Simulation summary

Within HSE06 + SOC, electron carriers in Hf3GeO8 (P-43m) is found to have a S (600 K, doping 1e+18 cm⁻³) of -701 μV/K, a S (600 K, doping 1e+19 cm⁻³) of -502 μV/K, a S (600 K, doping 1e+20 cm⁻³) of -307 μV/K and a S (600 K, doping 1e+21 cm⁻³) of -131 μV/K.
Within r2SCAN + SOC, holes in SnO2 (Pbcn) is found to have a S (600 K, doping 1e+18 cm⁻³) of 740 μV/K, a S (600 K, doping 1e+19 cm⁻³) of 542 μV/K, a S (600 K, doping 1e+20 cm⁻³) of 344 μV/K and a S (600 K, doping 1e+21 cm⁻³) of 153 μV/K.
Electron carriers in Rb3Sb2Br9 (P-3m1) was studied in HSE06 + SOC, where its S (600 K, doping 1e+18 cm⁻³) equals -634 μV/K, its S (600 K, doping 1e+19 cm⁻³) equals -436 μV/K, its S (600 K, doping 1e+20 cm⁻³) equals -239 μV/K and its S (600 K, doping 1e+21 cm⁻³) equals -58 μV/K.
Within HSE06 + SOC, electron carriers in Na3AlH2P2O9 (C2/m) is found to have a S (600 K, doping 1e+18 cm⁻³) of -500 μV/K, a S (600 K, doping 1e+19 cm⁻³) of -304 μV/K and a S (600 K, doping 1e+20 cm⁻³) of -128 μV/K.
Electrons in Sn3F8 (P21/c) was studied in HSE06 + SOC, where its S (600 K, doping 1e+18 cm⁻³) equals -652 μV/K, its S (600 K, doping 1e+19 cm⁻³) equals -455 μV/K, its S (600 K, doping 1e+20 cm⁻³) equals -266 μV/K and its S (600 K, doping 1e+21 cm⁻³) equals -102 μV/K.
Within HSE06 + SOC, electrons in Sr2CdTeO6 (P21/c) is found to have a S (600 K, doping 1e+18 cm⁻³) of -461 μV/K, a S (600 K, doping 1e+19 cm⁻³) of -267 μV/K and a S (600 K, doping 1e+20 cm⁻³) of -102 μV/K.
Within r2SCAN + SOC, electron carriers in Ag2P2O5F2 (C2/c) is found to have a S (600 K, doping 1e+18 cm⁻³) of -494 μV/K, a S (600 K, doping 1e+19 cm⁻³) of -298 μV/K and a S (600 K, doping 1e+20 cm⁻³) of -124 μV/K.
Electrons in RbY(SeO3)Cl2 (P-1) was studied in r2SCAN + SOC (remark: The electrons are so heavy that they may hop rather than move in bands, which the calculation assumes), where its S (600 K, doping 1e+18 cm⁻³) equals -796 μV/K, its S (600 K, doping 1e+19 cm⁻³) equals -597 μV/K, its S (600 K, doping 1e+20 cm⁻³) equals -398 μV/K and its S (600 K, doping 1e+21 cm⁻³) equals -196 μV/K.
Within HSE06 + SOC, holes in La2GeMoO8 (I-4) is found to have a S (600 K, doping 1e+18 cm⁻³) of 832 μV/K, a S (600 K, doping 1e+19 cm⁻³) of 634 μV/K, a S (600 K, doping 1e+20 cm⁻³) of 435 μV/K and a S (600 K, doping 1e+21 cm⁻³) of 237 μV/K.
Within HSE06 + SOC, holes in ZrP2 (Pnma) is found to have a S (600 K, doping 1e+18 cm⁻³) of -4 μV/K, a S (600 K, doping 1e+19 cm⁻³) of -4 μV/K and a S (600 K, doping 1e+21 cm⁻³) of 0 μV/K.
Within r2SCAN + SOC, electrons in YInSeS (P-6m2) (remark: The undoped crystal's own electrons and holes change the coefficient by 10 μV/K or more up to 10¹⁸ per cm³ at 900 K, and the second set's often at heavier doping and lower temperature too. Those values hang on the gap, and on giving electrons and holes the same relaxation time. r2SCAN usually makes a gap too narrow. HSE06 gives these bands a gap of 1.16 eV) is found to have a S (600 K, doping 1e+18 cm⁻³) of -625 μV/K, a S (600 K, doping 1e+19 cm⁻³) of -430 μV/K, a S (600 K, doping 1e+20 cm⁻³) of -256 μV/K and a S (600 K, doping 1e+21 cm⁻³) of -125 μV/K.
Holes in Os3MgB4 (Cmcm) was studied in HSE06 + SOC, where its S (600 K, doping 1e+18 cm⁻³) equals -3 μV/K, its S (600 K, doping 1e+19 cm⁻³) equals -3 μV/K, its S (600 K, doping 1e+20 cm⁻³) equals -3 μV/K and its S (600 K, doping 1e+21 cm⁻³) equals -9 μV/K.
Holes in HgC4N2H4Cl2 (C2/m) was studied in HSE06 + SOC, where its S (600 K, doping 1e+18 cm⁻³) equals 757 μV/K, its S (600 K, doping 1e+19 cm⁻³) equals 559 μV/K, its S (600 K, doping 1e+20 cm⁻³) equals 363 μV/K and its S (600 K, doping 1e+21 cm⁻³) equals 180 μV/K.
Holes in Cd2BiAg3O6 (C2/m) was studied in r2SCAN + SOC (remark: The undoped crystal's own electrons and holes change the coefficient by 10 μV/K or more up to 10²¹ per cm³ at 300 K, up to 10²¹ at 600 K and up to 10²¹ at 900 K, and the second set's often at heavier doping and lower temperature too. Those values, of which some even have their sign reversed, hang on the overlap, and on giving electrons and holes the same relaxation time. r2SCAN can close a real gap. HSE06 gives these bands a gap of 0.76 eV), where its S (600 K, doping 1e+18 cm⁻³) equals -3 μV/K, its S (600 K, doping 1e+19 cm⁻³) equals 2 μV/K, its S (600 K, doping 1e+20 cm⁻³) equals 47 μV/K and its S (600 K, doping 1e+21 cm⁻³) equals 153 μV/K.
Within HSE06 + SOC, holes in BaHI (P4/nmm) is found to have a S (600 K, doping 1e+18 cm⁻³) of 548 μV/K, a S (600 K, doping 1e+19 cm⁻³) of 352 μV/K, a S (600 K, doping 1e+20 cm⁻³) of 175 μV/K and a S (600 K, doping 1e+21 cm⁻³) of 88 μV/K.
Within HSE06 + SOC, electron carriers in chalcopyrite CuBSe2 is found to have a S (600 K, doping 1e+18 cm⁻³) of -493 μV/K, a S (600 K, doping 1e+19 cm⁻³) of -301 μV/K, a S (600 K, doping 1e+20 cm⁻³) of -157 μV/K and a S (600 K, doping 1e+21 cm⁻³) of -71 μV/K.